{"compound": "AuAg", "space_group": "No. 166", "method": "SCAN+rVV10", "unit cell volume (hexagonal axes) [Å³]": 101.0, "number of formula units Z": 3, "volume per atom [Å³]": 16.84}
{"compound": "ordered Ge0.5Sn0.5Te", "space_group": "No. 123", "method": "revTPSS", "unit cell volume (4 atoms) [Å³]": 114.4, "volume per atom [Å³]": 28.60}
{"compound": "Sc5InN6", "space_group": "No. 12", "method": "PBEsol", "unit cell volume [Å³]": 274.3, "number of atoms in the cell": 24}
{"compound": "barium fluorotitanate", "space_group": "No. 148", "method": "SCAN", "remark": "doubtful: it relaxed to a cell whose proportions differ from the given one's by over 8%", "unit cell volume (hexagonal axes, 24 atoms) [Å³]": 379.7}
{"compound": "MnGeSe3", "space_group": "R3", "method": "PBE", "remark": "not the ground state", "unit cell volume (hexagonal axes) [Å³]": 651.9, "number of atoms in the cell": 30, "volume per atom [Å³]": 21.73}
{"compound": "SrMgAu2Al2", "space_group": "No. 164", "method": "r2SCAN", "unit cell volume (6 atoms) [Å³]": 130.1, "volume per atom [Å³]": 21.69}
{"compound": "Ge3Sn", "space_group": "No. 156", "method": "TM", "remark": "doubtful: the cell isn't fully relaxed", "unit cell volume [Å³]": 100.1, "number of formula units Z": 1}
{"compound": "HfMo2N3", "space_group": "No. 164", "method": "r2SCAN", "unit cell volume [Å³]": 63.55, "number of atoms in the cell": 6}